DFT results

1. AgMoO2(PO4) in P21/c, S on O's site, site 4e at 0.04 0.16 0.76: r2SCAN with HSE06 band edges (+4/+3) thermodynamic transition level above the valence band edge 0.38 eV, (+4/+3) thermodynamic transition level below the conduction band edge 2.98 eV, (+1/0) thermodynamic transition level above the valence band edge 1.12 eV, (+1/0) thermodynamic transition level below the conduction band edge 2.23 eV
2. amorphous Hf33.33O66.67 (at.%), Au interstitial, mean of the individual site values: HSE06 (remark: this method failed its lab check; a learned potential made the glass) (+3/+2) thermodynamic transition level above the valence band edge 1.70 eV, (+3/+2) thermodynamic transition level below the conduction band edge 3.96 eV, (+2/+1) thermodynamic transition level above the valence band edge 1.22 eV, (+2/+1) thermodynamic transition level below the conduction band edge 4.44 eV, (+1/0) thermodynamic transition level above the valence band edge 3.82 eV, (+1/0) thermodynamic transition level below the conduction band edge 1.83 eV